Calculated properties

1. BaCaAsF (P4/nmm), start: HSE06: derived from G0W0@HSE06 band gap increase from HSE06 to G0W0 0.80 eV